Calculated properties

monoclinic Cu₆Sn₅(100) grown on hexagonal Ti₃Se₄(101̄0)
functional: r2SCAN+rVV10
closest atomic contact across the interface: 2.41 Å
work function of Cu₆Sn₅ minus that of Ti₃Se₄: 0.948 eV

orthorhombic CaBr₂(110) grown on rhombohedral B(101̄1)
functional: r2SCAN+rVV10
closest atomic contact across the interface: 2.01 Å

Pnma SrRuO3(010) on I-42d CuBSe2(101)
functional: r2SCAN+rVV10
closest atomic contact across the interface: 1.91 Å
interface dipole barrier: 0.0280 eV

cubic LaMg(111) grown on orthorhombic KO(111)
functional: r2SCAN+rVV10
closest atomic contact across the interface: 1.98 Å
interface dipole barrier: 3.60 eV

cubic Nb(110) grown on trigonal MgO₂H₂(0001), coincidence cell 2
functional: r2SCAN+rVV10
closest atomic contact across the interface: 2.30 Å
interface dipole barrier: 3.42 eV

I-42d SiO2(100) on R-3c RhF3(10-14)
functional: r2SCAN+rVV10
closest atomic contact across the interface: 1.63 Å

Fd-3m C(100) on R-3 CaSnF6(11-20)
functional: r2SCAN+rVV10
closest atomic contact across the interface: 1.40 Å

hexagonal Zn(0001) grown on hexagonal InN(0001)A
functional: r2SCAN+rVV10
closest atomic contact across the interface: 1.90 Å
interface dipole barrier: -0.13 eV

Pmmn RuB2(100) on Fm-3m Mg2Ge(111)
functional: r2SCAN+rVV10
closest atomic contact across the interface: 2.35 Å
interface dipole barrier: 2.69 eV

Fd-3m C(100) on I-4 ZnIn2Se4(100)
functional: r2SCAN+rVV10
closest atomic contact across the interface: 1.93 Å

orthorhombic Y₄C₅(100) grown on cubic ZrO₂(111)
functional: r2SCAN+rVV10
closest atomic contact across the interface: 2.41 Å
interface dipole barrier: 0.28 eV

Pm-3m TiTc(100) on I41/amd ScVO4(110)
functional: r2SCAN+rVV10
closest atomic contact across the interface: 1.89 Å
interface dipole barrier: -1.79 eV

Fm-3m TaN(100) on P63mc CdSe(10-10)
functional: r2SCAN+rVV10
closest atomic contact across the interface: 2.67 Å
interface dipole barrier: -1.80 eV

Fm-3m ZrN(100) on P212121 BaSiO3(001)
functional: r2SCAN+rVV10
closest atomic contact across the interface: 2.31 Å
interface dipole barrier: 2.16 eV

hexagonal Tb(0001) grown on cubic AlSb(110)
functional: r2SCAN+rVV10
closest atomic contact across the interface: 2.95 Å
interface dipole barrier: -0.87 eV

tetragonal Y₂BiO₂(103) grown on monoclinic In₆S₇(001)
functional: r2SCAN+rVV10
closest atomic contact across the interface: 2.71 Å
interface dipole barrier: -1.19 eV

W(100) [Im3̄m] grown on hexagonal CaTa₄O₁₁(101̄2)
functional: r2SCAN+rVV10
closest atomic contact across the interface: 1.96 Å
interface dipole barrier: 0.707 eV

hexagonal Ti₂GaN(0001) grown on hexagonal AlN(112̄0), coincidence cell 4
functional: r2SCAN+rVV10
closest atomic contact across the interface: 2.11 Å
interface dipole barrier: 1.54 eV

cubic C(100) grown on orthorhombic Au₂O₃(110)
functional: r2SCAN+rVV10
closest atomic contact across the interface: 1.29 Å
interface dipole barrier: -0.470 eV

hexagonal Ti₃Al(0001) grown on trigonal HfS₂(0001)
functional: r2SCAN+rVV10
closest atomic contact across the interface: 2.34 Å
interface dipole barrier: -0.712 eV

cubic MgAl₂O₄(100) grown on cubic GaP(100), coincidence cell 2
functional: r2SCAN+rVV10
closest atomic contact across the interface: 1.91 Å
interface dipole barrier: 0.644 eV

P-4m2 HgCdTe2(001) [zincblende (100)] on I-42d AgInTe2(001)
functional: r2SCAN+rVV10
minimum atom–atom separation across the interface: 2.78 Å

orthorhombic Pd₃S(110) grown on orthorhombic Ag₂GeO₃(011)
functional: r2SCAN+rVV10
closest atomic contact across the interface: 2.08 Å
interface dipole barrier: 0.51 eV

cubic NdCd(100) grown on tetragonal SnO(001)
functional: r2SCAN+rVV10
closest atomic contact across the interface: 3.52 Å
interface dipole barrier: -1.12 eV